Within r2SCAN meta-GGA, SrCdAsF (P4/nmm) is found to have a conduction-band density-of-states effective mass of 0.23 m₀, an effective density of states in the conduction band at room temperature of 2.7e+18 cm^-3, a ΔE to next CB of 0.42 eV, a m$_{h}$* of 0.53 m₀, a hole density-of-states effective mass of 3.5 m₀ and an effective DOS N$_{v}$ (T = 300 K) of 1.6e+20 cm^-3.
Within r²SCAN+U, Ba$_{3}$Cr$_{2}$O$_{8}$ (C2) is found to have a conduction-band density-of-states effective mass of 11 m₀, an effective density of states in the conduction band at room temperature of 9.5e+20 cm^-3, a CB1–CB2 separation within the CBM spin channel of 0.00 eV, an energy separation to the opposite-spin conduction band minimum of 0.81 eV, a m$_{h}$* of 7.3 m₀ and a hole density-of-states effective mass of 5.4 m₀.
Within r²SCAN+U, Fe$_{3}$CrSn$_{2}$(PO$_{4}$)$_{6}$ (R3) is found to have a conduction-band density-of-states effective mass of 14 m₀, an effective density of states in the conduction band at room temperature of 1.4e+21 cm^-3, a CB1–CB2 separation within the CBM spin channel of 0.01 eV, an energy separation to the opposite-spin conduction band minimum of 0.46 eV, a m$_{h}$* of 7.4 m₀ and a hole density-of-states effective mass of 6.0 m₀.
CaGeF$_{4}$ (Amm2) was studied in r2SCAN meta-GGA, where its conduction-band density-of-states effective mass equals 0.59 m₀, its effective density of states in the conduction band at room temperature equals 1.1e+19 cm^-3, its ΔE to next CB equals 1.80 eV, its m$_{h}$* equals 3.2 m₀, its hole density-of-states effective mass equals 3.5 m₀ and its effective DOS N$_{v}$ (T = 300 K) equals 1.7e+20 cm^-3.
NaLi$_{2}$TlCl$_{6}$ (R3) was studied in r2SCAN meta-GGA, where its conduction-band density-of-states effective mass equals 1.2 m₀, its effective density of states in the conduction band at room temperature equals 3.2e+19 cm^-3, its ΔE to next CB equals 4.49 eV, its m$_{h}$* equals 5.1 m₀, its hole density-of-states effective mass equals 13 m₀ and its effective DOS N$_{v}$ (T = 300 K) equals 1.1e+21 cm^-3.
C2H6CdCl2N10 (P21/c) was studied in r²SCAN+rVV10, where its conduction-band density-of-states effective mass equals 7.4 m₀, its effective density of states in the conduction band at room temperature equals 5.1e+20 cm^-3, its ΔE to next CB equals 0.00 eV, its m$_{h}$* equals 16 m₀, its hole density-of-states effective mass equals 17 m₀ and its effective DOS N$_{v}$ (T = 300 K) equals 1.8e+21 cm^-3.
Within r²SCAN+rVV10, TlAuTc2O8 (C2/m) is found to have a conduction-band density-of-states effective mass of 8.0 m₀, an effective density of states in the conduction band at room temperature of 5.6e+20 cm^-3, a ΔE to next CB of 0.27 eV, a m$_{h}$* of 2.3 m₀, a hole density-of-states effective mass of 5.9 m₀ and an effective DOS N$_{v}$ (T = 300 K) of 3.6e+20 cm^-3.
Within r²SCAN+rVV10, Ra2ZnP2 (Ibam) is found to have a conduction-band density-of-states effective mass of 0.53 m₀, an effective density of states in the conduction band at room temperature of 9.6e+18 cm^-3, a ΔE to next CB of 0.13 eV, a m$_{h}$* of 0.50 m₀, a hole density-of-states effective mass of 2.5 m₀ and an effective DOS N$_{v}$ (T = 300 K) of 9.9e+19 cm^-3.
LiCa$_{4}$F$_{10}$ (C2/m) was studied in r2SCAN meta-GGA, where its conduction-band density-of-states effective mass equals 4.2 m₀, its effective density of states in the conduction band at room temperature equals 2.2e+20 cm^-3, its m$_{h}$* equals 3.4 m₀, its hole density-of-states effective mass equals 4.4 m₀, its effective DOS N$_{v}$ (T = 300 K) equals 2.3e+20 cm^-3 and its splitting between the top valence band and the next same-spin band equals 0.00 eV.
Within r2SCAN meta-GGA, Ba2TiGe2O8 (P4bm) is found to have a conduction-band density-of-states effective mass of 5.4 m₀, an effective density of states in the conduction band at room temperature of 3.2e+20 cm^-3, a ΔE to next CB of 0.00 eV, a m$_{h}$* of 4.6 m₀, a hole density-of-states effective mass of 15 m₀ and an effective DOS N$_{v}$ (T = 300 K) of 1.4e+21 cm^-3.
Within r2SCAN meta-GGA, SrSiS$_{3}$ (C2/m) is found to have a conduction-band density-of-states effective mass of 1.6 m₀, an effective density of states in the conduction band at room temperature of 5.2e+19 cm^-3, a ΔE to next CB of 0.15 eV, a m$_{h}$* of 1.4 m₀, a hole density-of-states effective mass of 1.7 m₀ and an effective DOS N$_{v}$ (T = 300 K) of 5.7e+19 cm^-3.
Within r2SCAN meta-GGA, filled skutterudite ThOs$_{4}$P$_{12}$ is found to have a conduction-band density-of-states effective mass of 4.8 m₀, an effective density of states in the conduction band at room temperature of 2.6e+20 cm^-3, a ΔE to next CB of 0.10 eV, a m$_{h}$* of 0.30 m₀, a hole density-of-states effective mass of 0.29 m₀ and an effective DOS N$_{v}$ (T = 300 K) of 3.9e+18 cm^-3.
olivine LiFeAsO$_{4}$ was studied in r²SCAN+U, where its conduction-band density-of-states effective mass equals 0.48 m₀, its effective density of states in the conduction band at room temperature equals 8.2e+18 cm^-3, its CB1–CB2 separation within the CBM spin channel equals 1.13 eV, its m$_{h}$* equals 22 m₀, its hole density-of-states effective mass equals 15 m₀ and its effective DOS N$_{v}$ (T = 300 K) equals 1.5e+21 cm^-3.
Within r2SCAN meta-GGA, FrAm(PO$_{4}$)$_{2}$ (C2/m) is found to have a conduction-band density-of-states effective mass of 4.5 m₀, an effective density of states in the conduction band at room temperature of 2.4e+20 cm^-3, a CB1–CB2 separation within the CBM spin channel of 0.26 eV, an energy separation to the opposite-spin conduction band minimum of 2.06 eV, a m$_{h}$* of 2.7 m₀ and a hole density-of-states effective mass of 2.5 m₀.
GeRuS (Pmn2$_{1}$) was studied in r2SCAN meta-GGA, where its conduction-band density-of-states effective mass equals 1.5 m₀, its effective density of states in the conduction band at room temperature equals 4.6e+19 cm^-3, its ΔE to next CB equals 0.37 eV, its m$_{h}$* equals 1.1 m₀, its hole density-of-states effective mass equals 3.3 m₀ and its effective DOS N$_{v}$ (T = 300 K) equals 1.5e+20 cm^-3.
Within r²SCAN+U, ZnVO$_{3}$ (P-1) is found to have a conduction-band density-of-states effective mass of 9.2 m₀, an effective density of states in the conduction band at room temperature of 7e+20 cm^-3, a CB1–CB2 separation within the CBM spin channel of 0.14 eV, an energy separation to the opposite-spin conduction band minimum of 0.62 eV, a m$_{h}$* of 6.6 m₀ and a hole density-of-states effective mass of 5.9 m₀.
Within r²SCAN+rVV10, CsRbTiS$_{3}$ (C2/m) is found to have a conduction-band density-of-states effective mass of 7.4 m₀, an effective density of states in the conduction band at room temperature of 5.1e+20 cm^-3, a ΔE to next CB of 0.80 eV, a m$_{h}$* of 7.8 m₀, a hole density-of-states effective mass of 9.8 m₀ and an effective DOS N$_{v}$ (T = 300 K) of 7.6e+20 cm^-3.
Within r²SCAN+rVV10, KPrTe$_{4}$ (P4/nbm) is found to have a conduction-band density-of-states effective mass of 2.4 m₀, an effective density of states in the conduction band at room temperature of 9.5e+19 cm^-3, a ΔE to next CB of 0.20 eV, a m$_{h}$* of 0.39 m₀, a hole density-of-states effective mass of 0.77 m₀ and an effective DOS N$_{v}$ (T = 300 K) of 1.7e+19 cm^-3.
Sr$_{2}$PbO$_{4}$ (Pbam) was studied in r2SCAN meta-GGA, where its conduction-band density-of-states effective mass equals 0.40 m₀, its effective density of states in the conduction band at room temperature equals 6.5e+18 cm^-3, its ΔE to next CB equals 1.02 eV, its m$_{h}$* equals 3.6 m₀, its hole density-of-states effective mass equals 4.7 m₀ and its effective DOS N$_{v}$ (T = 300 K) equals 2.5e+20 cm^-3.
Within r2SCAN meta-GGA, NaCa$_{2}$AcO$_{4}$ (I4/mmm) is found to have a conduction-band density-of-states effective mass of 1.2 m₀, an effective density of states in the conduction band at room temperature of 3.1e+19 cm^-3, a ΔE to next CB of 0.00 eV, a m$_{h}$* of 0.77 m₀, a hole density-of-states effective mass of 7.5 m₀ and an effective DOS N$_{v}$ (T = 300 K) of 5.2e+20 cm^-3.
Within r²SCAN+rVV10, Tl3Ca2PaS6 (C2/m) is found to have a conduction-band density-of-states effective mass of 16 m₀, an effective density of states in the conduction band at room temperature of 1.6e+21 cm^-3, a ΔE to next CB of 0.00 eV, a m$_{h}$* of 0.72 m₀, a hole density-of-states effective mass of 0.83 m₀ and an effective DOS N$_{v}$ (T = 300 K) of 1.9e+19 cm^-3.
Within r2SCAN meta-GGA, BaLuIO$_{6}$ (P312) is found to have a conduction-band density-of-states effective mass of 0.60 m₀, an effective density of states in the conduction band at room temperature of 1.2e+19 cm^-3, a ΔE to next CB of 3.96 eV, a m$_{h}$* of 9.1 m₀, a hole density-of-states effective mass of 16 m₀ and an effective DOS N$_{v}$ (T = 300 K) of 1.7e+21 cm^-3.
C$_{7}$H$_{8}$Br$_{2}$Pd (Pnma) was studied in r²SCAN+rVV10, where its conduction-band density-of-states effective mass equals 3.0 m₀, its effective density of states in the conduction band at room temperature equals 1.3e+20 cm^-3, its ΔE to next CB equals 0.00 eV, its m$_{h}$* equals 3.2 m₀, its hole density-of-states effective mass equals 10 m₀ and its effective DOS N$_{v}$ (T = 300 K) equals 8e+20 cm^-3.
Within r2SCAN meta-GGA, Sr$_{2}$InRuO$_{6}$ (C2/m) is found to have a conduction-band density-of-states effective mass of 3.5 m₀, an effective density of states in the conduction band at room temperature of 1.7e+20 cm^-3, a CB1–CB2 separation within the CBM spin channel of 0.10 eV, a m$_{h}$* of 2.6 m₀, a hole density-of-states effective mass of 2.5 m₀ and an effective DOS N$_{v}$ (T = 300 K) of 1e+20 cm^-3.